First-principles data

monoclinic disodium cyanamide [C2/m], (100) face, 11.8 Å film | LDA | surface electron affinity: 2.08 eV
monoclinic Ba2Ga2SiO7 [P2_1], (100) face, terminated by a half-occupied layer of Ba, with O beneath, from the bulk band edges | r²SCAN | surface electron affinity: -1.12 eV
Zn2V2O7 [P-1], (001) surface, ending in 2 O over Zn, from the bulk band edges | HSE | surface electron affinity: 4.59 eV
RbYS2 [R-3m], (0001) surface, ending in half a plane of Rb over S, from the bulk band edges | r2SCAN+rVV10 | surface electron affinity: -0.77 eV
triclinic AgCu3In4Te8 [P1], (102) face, Te-terminated, with Cu2In2Te2 beneath, from the bulk band edges | r2SCAN+rVV10 | surface electron affinity: 4.42 eV
orthorhombic strontium hexafluorozirconate [Cmme], (111) face, F-terminated, with F and ZrF beneath, from the bulk band edges | HSE | surface electron affinity: 1.84 eV
orthorhombic CuInSeS [I2_12_12_1], (110) face, Se-terminated, with CuIn beneath, from the bulk band edges | HSE | surface electron affinity: 4.70 eV
tetragonal ordered Mg0.6Hg0.4Se [I-4m2], (001) face, terminated by a half-occupied layer of Hg, with Se and Mg beneath, from the bulk band edges | HSE | surface electron affinity: 4.57 eV